Calculations on Sr3Al2Ge4 (#12) with r2SCAN meta-GGA yield a volume of 25.3 Å³ per atom. With r²SCAN+rVV10, we obtain for BeZrTe (#65) a volume of 22.3 Å³ per atom. With rev-vdW-DF2, we obtain for LaFCl2 (#194) (-0.8% biaxial strain in the (0001) plane) a volume of 23.8 Å³ per atom. Calculations on Y3CoC4 (C2/m) with GGA-PBEsol yield a volume of 14.0 Å³ per atom.